DFT results

Within r2SCAN, Ni₆InPo₂ (I4mm) is found to have a conventional cell volume of 288.7 Å³ and a number of atoms in the cell of 18.
Within r2SCAN, Li₂Ni₅H₇ (C2/m) is found to have a conventional cell volume of 177.2 Å³, a number of formula units Z of 2 and a volume per atom of 6.330 Å³.
LaTh₂PS₄ (Pnma) was studied in r2SCAN+rVV10, where its conventional cell volume (32 atoms) equals 757.4 Å³.
Li₃Pb₂Br₇ (Cmc2₁) was studied in r2SCAN+rVV10, where its conventional cell volume equals 1361 Å³, its number of atoms in the cell equals 48 and its volume per atom equals 28.36 Å³.
Within r2SCAN, Heusler GdCu₂In is found to have a conventional cell volume of 292.0 Å³, a number of atoms in the cell of 16 and a volume per atom of 18.25 Å³.
Within r2SCAN, Sr₃N₂ (R3̄c) is found to have a conventional cell volume (hexagonal axes) of 679.4 Å³ and a number of atoms in the cell of 30.
Within r2SCAN, KAsF₆ (R3̄) is found to have a conventional cell volume (hexagonal axes) of 331.2 Å³ and a number of formula units Z of 3.
Within r2SCAN+U, Zn₃CoO₄ (Pmc2₁) is found to have a conventional cell volume of 189.6 Å³ and a number of formula units Z of 2.
Within PET-MAD-S 1.6 (machine-learned potential), In₄ISe₂S (Cm) is found to have a conventional cell volume of 490.4 Å³ and a number of formula units Z of 2.
BaCuAgBiSb (P4/nmm) was studied in r2SCAN+rVV10, where its conventional cell volume equals 260.8 Å³ and its number of atoms in the cell equals 10.
Within r2SCAN+U, BaEu2Mn2O7 (Cmcm) is found to have a conventional cell volume of 609.6 Å³ and a number of formula units Z of 4.
Within r2SCAN+rVV10, TlP₁₅ (P1̄) is found to have a conventional cell volume of 721.6 Å³, a number of atoms in the cell of 32 and a volume per atom of 22.55 Å³.